{"formula": "ordered K1.25Na0.75S", "sg": "P-43m, cubic", "xc": "PET-OMAD-S (machine-learned potential)", "average linear thermal expansion coefficient at room temperature [ppm/K]": 29.99, "average Grüneisen parameter at room temperature": 1.496, "constant-pressure heat capacity at room temperature [J/(mol K)]": 74.85, "S at 298.15 K [J/(mol K)]": 114.24}
{"formula": "K4BrCl3", "sg": "Pm-3m", "xc": "PET-OMAD-S (machine-learned potential)", "average linear thermal expansion coefficient at room temperature [ppm/K]": 41.23, "average Grüneisen parameter at room temperature": 1.664, "constant-pressure heat capacity at room temperature [J/(mol K)]": 207.20, "S at 298.15 K [J/(mol K)]": 353.04}
{"formula": "B2 ruthenium aluminide (RuAl)", "sg": "Pm-3m, cubic", "xc": "DFT-PBEsol", "average linear thermal expansion coefficient at room temperature [ppm/K]": 7.861, "average Grüneisen parameter at room temperature": 1.828, "constant-pressure heat capacity at room temperature [J/(mol K)]": 45.84, "S at 298.15 K [J/(mol K)]": 50.82}
{"formula": "CaPbSe2", "sg": "P4/mmm, tetragonal", "xc": "DFT-PBEsol", "average linear thermal expansion coefficient at room temperature [ppm/K]": 16.29, "average Grüneisen parameter at room temperature": 1.768, "constant-pressure heat capacity at room temperature [J/(mol K)]": 99.56, "S at 298.15 K [J/(mol K)]": 172.60}
{"formula": "rock-salt BaO", "sg": "Fm-3m", "measured": "linear thermal expansion coefficient = 17.8 10⁻⁶/K (mean), Grüneisen parameter = 1.631 (rock salt, 298 K), heat capacity = 47.78 J/(mol K), standard entropy = 70.42 J/(mol K) (298 K)", "xc": "DFT-PBEsol", "average linear thermal expansion coefficient at room temperature [ppm/K]": 15.10, "average Grüneisen parameter at room temperature": 1.903, "constant-pressure heat capacity at room temperature [J/(mol K)]": 48.18, "S at 298.15 K [J/(mol K)]": 71.98}
{"formula": "zinc-blende mercury sulfide (HgS)", "measured": "linear thermal expansion coefficient = 7.7 10⁻⁶/K (zincblende, 300 K), heat capacity = 11.1 cal/(mol K) (black, 298 K), standard entropy = 83.3 J/(mol K) (β (metacinnabar, zincblende), 298 K)", "xc": "DFT-PBEsol", "average linear thermal expansion coefficient at room temperature [ppm/K]": 2.549, "average Grüneisen parameter at room temperature": 0.302, "constant-pressure heat capacity at room temperature [J/(mol K)]": 47.00, "S at 298.15 K [J/(mol K)]": 87.68}
{"formula": "ordered Sn0.25Si0.75", "sg": "P-4m2, tetragonal", "xc": "PET-OMAD-S (machine-learned potential)", "average linear thermal expansion coefficient at room temperature [ppm/K]": 3.003, "average Grüneisen parameter at room temperature": 0.419, "constant-pressure heat capacity at room temperature [J/(mol K)]": 21.46, "S at 298.15 K [J/(mol K)]": 26.49}
{"formula": "B1 potassium bromide (KBr)", "case": "at a pressure of 1.5 GPa", "measured": "KBr (Fm-3m) at ambient pressure: Grüneisen parameter = 1.49 (high-temperature limit, thermal expansion data), heat capacity = 53.6 J/(mol K) (298 K), standard entropy = 95.9 J/(mol K) (298 K); KBr (cubic, Fm-3m) at ambient pressure: linear thermal expansion coefficient = 38.5 10⁻⁶/K (300 K)", "xc": "PET-OMAD-S (machine-learned potential)", "average linear thermal expansion coefficient at room temperature [ppm/K]": 29.13, "average Grüneisen parameter at room temperature": 1.558, "constant-pressure heat capacity at room temperature [J/(mol K)]": 50.80, "S at 298.15 K [J/(mol K)]": 91.48}
{"formula": "LuRu", "sg": "Pm-3m, cubic", "xc": "DFT-PBEsol", "average linear thermal expansion coefficient at room temperature [ppm/K]": 9.057, "average Grüneisen parameter at room temperature": 1.661, "constant-pressure heat capacity at room temperature [J/(mol K)]": 50.32, "S at 298.15 K [J/(mol K)]": 79.94}
{"formula": "LiH", "sg": "Fm-3m", "case": "at 20 GPa", "measured": "LiH (Fm-3m) at ambient pressure: heat capacity = 27.87 J/(mol K) (298 K), standard entropy = 20 J/(mol K) (298.15 K); LiH (NaCl type, Fm-3m) at ambient pressure: linear thermal expansion coefficient = 36.1 10⁻⁶/K (293 K, true coefficient, dilatometry)", "xc": "DFT (LDA)", "average linear thermal expansion coefficient at room temperature [ppm/K]": 8.061, "average Grüneisen parameter at room temperature": 0.837, "constant-pressure heat capacity at room temperature [J/(mol K)]": 19.562, "S at 298.15 K [J/(mol K)]": 10.910}
{"formula": "rock-salt NbC", "sg": "Fm-3m", "case": "at 7.5 GPa", "measured": "NbC (Fm-3m) at ambient pressure: heat capacity = 36.8 J/(mol K) (298 K), standard entropy = 8.9 cal/(mol K) (298 K); NbC (face-centred cubic, Fm-3m) at ambient pressure: linear thermal expansion coefficient = 6.84 10⁻⁶/K", "xc": "DFT-PBEsol", "average linear thermal expansion coefficient at room temperature [ppm/K]": 4.863, "average Grüneisen parameter at room temperature": 1.830, "constant-pressure heat capacity at room temperature [J/(mol K)]": 36.76, "S at 298.15 K [J/(mol K)]": 33.64}
{"formula": "Y2PS", "sg": "P4/mmm", "xc": "PET-OMAD-S (machine-learned potential)", "average linear thermal expansion coefficient at room temperature [ppm/K]": 7.979, "average Grüneisen parameter at room temperature": 1.262, "constant-pressure heat capacity at room temperature [J/(mol K)]": 92.00, "S at 298.15 K [J/(mol K)]": 112.88}